DFT results

Compound & Space group & Theory & Result \\
\hline
Ba$_{4}$F$_{6}$O & P4$_{2}$/nmc, no. 137 & r2SCAN shifted to the HSE06 gap & refractive index at long wavelengths 1.56; electronic permittivity 2.43; refractive index at 589 nm 1.57; birefringence at long wavelengths 0.005; birefringence at 589 nm 0.005; Abbe number 57 \\
TlMnVS3 & Cmcm & r2SCAN shifted to the HSE06 gap & refractive index at long wavelengths 3.10; electronic permittivity 9.63; refractive index at 589 nm 2.71; birefringence at long wavelengths 0.753; birefringence at 589 nm 0.844; onset of direct absorption at 1 per μm 1.41 eV \\
AlBiO$_{3}$ & Pnma, no. 62 & r2SCAN shifted to the HSE06 gap + spin-orbit coupling & refractive index at long wavelengths 2.51; electronic permittivity 6.28; refractive index at 589 nm 2.66; birefringence at long wavelengths 0.037; birefringence at 589 nm 0.057; Abbe number 12 \\
I$_{6}$TaV & P-31m, no. 162 & r2SCAN+U+rVV10 shifted to the HSE06 gap & refractive index at long wavelengths 2.57; electronic permittivity 6.59; refractive index at 589 nm 2.76; birefringence at long wavelengths 0.156; birefringence at 589 nm 0.428; onset of direct absorption at 1 per μm 0.81 eV \\
O$_{9}$Sb$_{2}$Sr$_{3}$Zn & P-3m1, no. 164 & r2SCAN shifted to the HSE06 gap & refractive index at long wavelengths 1.93; electronic permittivity 3.73; refractive index at 589 nm 1.98; birefringence at long wavelengths 0.018; birefringence at 589 nm 0.022; onset of direct absorption at 1 per μm 3.45 eV \\
Br$_{2}$Cs$_{2}$I$_{2}$Mg & I4/mmm, no. 139 & r2SCAN shifted to the HSE06 gap + spin-orbit coupling & refractive index at long wavelengths 1.79; electronic permittivity 3.19; refractive index at 589 nm 1.83; birefringence at long wavelengths 0.020; birefringence at 589 nm 0.027; Abbe number 26 \\
magnesium antimonide & R-3c, no. 167 & r2SCAN+rVV10 shifted to the HSE06 gap & refractive index at long wavelengths 3.23; electronic permittivity 10.4; refractive index at 589 nm 4.08; birefringence at long wavelengths 0.011; birefringence at 589 nm 0.217; onset of direct absorption at 1 per μm 1.98 eV \\
FNTl & P2$_{1}$/c, no. 14 & r2SCAN+rVV10 shifted to the HSE06 gap & refractive index at long wavelengths 1.81; electronic permittivity 3.27; refractive index at 589 nm 1.86; birefringence at long wavelengths 0.104; birefringence at 589 nm 0.121; Abbe number 21 \\